Simulation summary

Calculations on substitutional Sn on the In site (SnIn) in In2Bi4S9 [P-3c1] with HSE06 yield a trap level Et − Ev (+/-) of 0.83 eV and a trap depth Ec − Et (+/-) of 0.43 eV. With r²SCAN+rVV10 shifted to the HSE06 gap, we obtain for C8H6Cl2HgN4 [P2/c] a static index of refraction (electronic only) of 1.89, an ε∞ of 3.57, a refractive index at a wavelength of 589 nm of 1.94, an optical birefringence (λ → ∞) of 0.298, a birefringence Δn at 589 nm of 0.335 and an Abbe number of 22.